Calculated properties

crystal  space group  case  functional  remark  result
Cu2ZnSnSe4  I-42m  Al on Sn's site, in the growth that favours it most  r²SCAN with HSE06 band edges  -  energy of formation for net charge 0 with the electron chemical potential at the VBM 0.64 eV; energy of formation for net charge -1 with the electron chemical potential at the VBM 0.69 eV
tetragonal barium nickel indium phosphide BaNi$_{5}$InP$_{2}$  P4/mmm  -  r2SCAN  -  ΔE$_{f}$ -0.59 eV/atom
GaSe  P-6m2  F on Se's site, site 2g at 0 0 0.35  r²SCAN+rVV10 with HSE06 band edges  -  zero-phonon line energy E$_{ZPL}$ for capture of an electron by the defect with charge 0 1.03 eV; reorganization energy for electron capture by the q = 0 defect 0.77 eV; mean energy of the phonons coupled to electron capture by a center of charge 0 12 meV; Huang–Rhys factor (lower bound) for electron capture in the 0 charge state 62.9; classical barrier for electron capture by multiphonon emission at a center of charge 0 0.02 eV
SrS  Pm-3m  holes  HSE06 with spin–orbit coupling  -  maximum PF/τ at 300 K 14 ×10¹⁰ W/(m K² s); maximum PF/τ at 600 K 40 ×10¹⁰ W/(m K² s); maximum PF/τ at 900 K 84 ×10¹⁰ W/(m K² s)
SrLaMgRuO6  P21, no. 4  -  r2SCAN  -  crystallographic density D$_{x}$ 6.07 g/cm³; energy relative to competing phases -26 meV/atom; cohesive energy 5.77 eV/atom
hexagonal zirconium aluminum antimonide Zr$_{5}$AlSb$_{3}$  P6$_{3}$/mcm  neutral Zr-on-Al antisite, 36-atom cell, from the pure elements  r²SCAN-L  doubtful: it includes the strain energy of another functional's geometry  formation energy E$_{f}$ 2.50 eV
monoclinic MnBrCl$_{2}$  C2/m  -  r²SCAN+U+rVV10  -  Néel temperature 25 K; T$_{ord}$ (mean field) 58 K; Curie–Weiss temperature -37 K; spin-wave bandwidth 8.5 meV; fastest spin-wave speed 3.2 km/s
Ti3Ni  Cmcm  -  r2SCAN  -  real part of the dielectric function at 633 nm -1.5; ε″(633 nm) 21
monoclinic Cd$_{4}$SiS$_{6}$  Cc  conduction electrons  r²SCAN with spin–orbit coupling  -  S (300 K, doping 1e+18 cm⁻³) -303 μV/K; S (300 K, doping 1e+19 cm⁻³) -128 μV/K; S (300 K, doping 1e+20 cm⁻³) -35 μV/K
orthorhombic scandium indium sulfide ScIn$_{2}$S$_{4}$  Imma  -  r2SCAN  -  K$_{0}$ 63 GPa
tetragonal intermetallic Ca$_{2}$Cu$_{4}$ZnGa$_{3}$  P$\bar{4}$m2  -  r2SCAN  -  crystallographic density D$_{x}$ 5.80 g/cm³
orthorhombic Sr$_{2}$ZnAsP  Cmc2$_{1}$  -  r²SCAN+rVV10  -  F$_{vib}$(50 K) 27 meV/atom; F$_{vib}$(100 K) 22 meV/atom; F$_{vib}$(200 K) 0.0 meV/atom; F$_{vib}$(298 K) -33 meV/atom; F$_{vib}$(600 K) -178 meV/atom; F$_{vib}$(1000 K) -430 meV/atom